Mg4Sn in No. 74 by r2SCAN meta-GGA → permittivity at 633 nm (ε1) -30, permittivity at 633 nm (ε2) 25